Calculated properties

Crystal & Space group & System & measured & Method & Remark & Result \\
\hline
Pd$_3$CoTi$_8$ & P4/mmm, no. 123 & - & - & r²SCAN & - & average volume per atom 15.6 Å³/atom \\
Pm-3m Ca$_3$SnO(110) on a P2$_1$/c As$_2$S$_3$(010) substrate & - & - & - & r2SCAN+rVV10 & - & ideal work of separation (W$_{sep}$) 1.28 J m⁻²; shortest film–substrate distance 2.49 Å \\
KSrB$_3$H$_{12}$ & Pna2$_1$, no. 33 & - & - & r2SCAN shifted to the HSE06 gap & - & static refractive index n(0) 1.57; high-frequency dielectric constant 2.47; refractive index at a wavelength of 589 nm 1.59; birefringence Δn at long wavelengths 0.004; birefringence at 589 nm 0.005; Abbe value 47 \\
CAS2 & P-3c1, no. 165 & at T = 600 K & - & r²SCAN & - & cubic-to-harmonic force ratio in percent at classical thermal displacements 19; four-phonon share of heat-carrying phonon scattering in per cent 12; coherence contribution to lattice thermal conductivity in percent 13 \\
ZnRhNi$_2$Sc$_4$ & R-3m, no. 166 & - & - & r²SCAN & - & position of the reflectivity dip 420 nm; dip reflectance 34 % \\
Ni$_5$PtPdCo$_2$ & Cm, no. 8 & - & - & SevenNet-0 (machine-learned potential) & - & isotropic aggregate V$_S$ 2.438 km s⁻¹; Debye temperature Θ$_D$ from the average sound velocity 358.2 K \\
LiTi$_3$ & P4/mmm, no. 123 & - & - & r²SCAN & - & wavenumber of the lowest-lying optical phonon at the Brillouin zone centre (negative if imaginary) 130.9 cm⁻¹ \\
Li2VHO2 & P-3m1 & - & - & r²SCAN & - & net spin moment 0.00 μB per atom \\
Cd$_2$HgTe$_2$Se & Cmc2$_1$, no. 36 & - & - & r2SCAN+rVV10 & - & bulk modulus B$_0$ 45 GPa \\
lanthanum dialuminide & P6$_3$/mmc, no. 194 & - & LaAl2 (cubic, Fd-3m): formation enthalpy = -151 kJ/mol (298 K) & r²SCAN & - & heat of formation -0.52 eV atom⁻¹ \\
MgZnGa & P-6m2 & - & - & r²SCAN & - & reflectivity at 450 nm 64 %; reflectivity at 550 nm 83 %; reflectivity at 633 nm 79 %; reflectivity at 650 nm 78 % \\
Mo$_2$PbSrO$_8$ & I-4m2, no. 119 & - & - & HSE & - & calculated minimum direct band gap 4.99 eV; calculated fundamental gap including spin–orbit effects 4.70 eV; calculated direct band gap with SOC 4.79 eV \\
AlCoNi$_2$ & I4/mmm, no. 139 & - & - & r²SCAN & - & average volume per atom 11.2 Å³/atom \\
CrHfN & P4/nmm & - & - & r2SCAN + SOC & - & magnetocrystalline anisotropy constant 0.83 MJ/m³; magnetic anisotropy ΔE 0.19 meV per magnetic atom \\
Sc4O & Cmce & - & - & r²SCAN & - & resistivity–mean free path product along the worst axis 37.0 ×10⁻¹⁶ Ω m²; spin polarization P of the electric current -27 % \\
MnCo2Al & Fm-3m & +1.6% biaxial strain in the (001) plane, other dimensions held & - & GGA-PBEsol & - & wavenumber of the lowest-lying optical phonon at the Brillouin zone centre (negative if imaginary) 228.6 cm⁻¹ \\
Ir$_3$La$_8$Te$_4$Se & R-3m, no. 166 & - & - & r2SCAN+rVV10 & - & calculated energy band gap 0.00 eV \\
Pb$_5$SnS$_6$ & P-31m, no. 162 & - & - & DFT-LDA & - & average volume per atom 24.7 Å³/atom \\
Fe$_2$Cu$_2$Ge$_4$O$_{13}$ & P2$_1$/m, no. 11 & - & - & r2SCAN+U & - & B/G 2.04; speed of longitudinal sound waves 5.71 km s⁻¹; transverse sound velocity 3.11 km s⁻¹; Debye sound velocity v$_D$ 3.47 km s⁻¹; Debye temperature 451 K; minimum phonon thermal conductivity 1.3 W/m-K \\
Nb$_2$ScMgN$_4$ & P2/m, no. 10 & - & - & r²SCAN & - & N(E$_F$) 0.39 per eV per atom \\
ScCu$_2$Se$_3$ & C2/m, no. 12 & - & - & r²SCAN & - & shear modulus G 20 GPa; Young's modulus 53 GPa \\
BaCoSe$_2$O$_6$ & C2/c, no. 15 & - & - & r2SCAN+U & - & net spin moment 0.00 μB per atom \\
Zn$_2$K$_3$O$_4$ & C2/c, no. 15 & - & - & r²SCAN & - & heat of formation -1.41 eV atom⁻¹ \\
(010)-oriented TiGe$_2$ contact on (001)-oriented germanium, with boron substituted for germanium at the interface & - & impurity sheet density 1.24×10¹⁴ cm⁻² & - & HSE & another sort of site lies lower; the contact is strongly strained; an idealized interface; the same calculation in r2SCAN failed its lab check & energy difference ΔE for Ge-site substitution in bulk-like Ge, measured from the main interface site 1.00 eV; E$_{rel}$ (substitutional, Ge atomic layer 3, main interface site = 0) 0.50 eV; relative energy E$_{rel}$ at the germanium site in the 1st atomic plane of TiGe$_2$ (main interface site taken as zero) 0.00 eV; energy difference ΔE (Ge site in the bulk-like region of TiGe$_2$ minus main interfacial site) 1.89 eV \\